Formula  Space group  System  measured  Functional  Remark  Formation energy [eV/atom]
Ru2Si3  I4/mmm  -  -  DFT-HSE06  -  -0.5
orthorhombic Hf3N4  Pnma  -  -  DFT-r2SCAN  -  -1.8
Mn2VTe5  Cc  -  -  r2SCAN+rVV10  -  -0.5
rhombohedral GaZnPt2Sc4  R-3m  -  -  DFT-r2SCAN  -  -0.9
chalcostibite CuSbS2  -  -  formation enthalpy -119 kJ/mol (298 K, EMF)  PBE+D3  -  -0.3
CuMn2O4  Imma  -  -  DFT-r2SCAN  -  -1.7
triclinic Ag3NiCo3Ru  P1  P1 order with 43% unlike pairs  -  DFT-HSE06  doubtful: it includes the strain energy of another functional's geometry  0.3
CoNi2O4 spinel  Fd-3m  -  -  r2SCAN+U  -  -1.1
tetragonal LuOF  P4/nmm  -  -  DFT-r2SCAN  -  -4.1
monoclinic Cr3NiO6  Pc  -  -  r2SCAN+U  -  -2.0
monoclinic PaCu2K2Te4  C2/m  -  -  r2SCAN+rVV10  -  -0.9
tetragonal Pt9VY2  P4/mmm  -  -  DFT-r2SCAN  -  -0.9